Calculated properties

r²SCAN+rVV10 predicts that monoclinic Ni₂PtTe₆ (C2/m, #12) has a plasma frequency of 4.08 eV, a rms Fermi velocity of 5.60 ×10⁵ m/s, a resistivity times mean free path of 18.1 ×10⁻¹⁶ Ω m², a lowest plasma frequency of 3.96 eV, a highest plasma frequency of 4.14 eV and a resistivity times mean free path along best axis of 16.8 ×10⁻¹⁶ Ω m².